DFT results

- Cd4SSeTe2 (Pm, no. 6), +2.4% (001) biaxial strain: PET-OMAD-S (machine-learned potential) volume 30.8 Å³/atom
- BiBr3O3Y2 (C2/m, no. 12): r²SCAN volume 22.3 Å³/atom